Crystal & Space group & Theory & Result \\
\hline
ScCoNi & Imma & r2SCAN & conventional cell volume (12 atoms) 162.1 Å³ \\
Mg2SiSe4 & Fd-3m, no. 227 & SevenNet-0 (machine-learned potential) & unit-cell volume (Z = 8) 1284 Å³; volume per atom 22.94 Å³ \\